DFT results

Q: What does DFT (PBEsol) give for Nb₄InAlC₂ [Amm2]?
A: The unit-cell volume is 238.3 Å³ and the number of formula units Z is 2.

Task: estimate the OFR2 result for sulvanite copper niobium selenide.
Answer: cell volume V 175.7 Å³, number of atoms in the cell 8 and volume per atom 21.96 Å³

Q: What does r2SCAN+rVV10 give for Hg2CdZnS4 [I-42m]?
A: The cell volume V is 379.2 Å³, the number of formula units Z is 2 and the volume per atom is 23.70 Å³.

Q: What does revPBE give for zinc-blende ZnO?
A: The volume of the conventional unit cell is 101.4 Å³ and the number of atoms in the cell is 8.

Task: estimate the GFN1-xTB (tight binding) result for Ga₅NP₂As₂ [R3m].
Answer: volume of the conventional unit cell (hexagonal axes, Z = 3) 635.2 Å³

Task: estimate the r2SCAN meta-GGA result for Ca₂ScPaN₄ [P2/m].
Answer: unit cell volume 114.3 Å³ and number of atoms in the cell 8

Task: estimate the r2SCAN meta-GGA result for NiSc₂S₃ [C2/c].
Answer: cell volume V (24 atoms) 448.1 Å³

Task: estimate the r2SCAN meta-GGA result for Li₄GdSbO₆ [C2].
Answer: volume of the conventional unit cell (24 atoms) 263.5 Å³

Q: What does r2SCAN meta-GGA give for AcSCl [F-43m]?
A: The conventional cell volume is 351.8 Å³ and the number of atoms in the cell is 12.

Task: estimate the r2SCAN meta-GGA result for SiGe₅P₈ [Pm].
Answer: cell volume 318.4 Å³ and number of atoms in the cell 14

Q: What does DFT (PBE) give for Mg₂ZrTiO₆ [P4/mmm]?
A: The unit cell volume is 125.7 Å³ and the number of formula units Z is 1.

Task: estimate the r2SCAN meta-GGA result for Heusler LiAg2In [Fm-3m].
Answer: unit cell volume (16 atoms) 284.0 Å³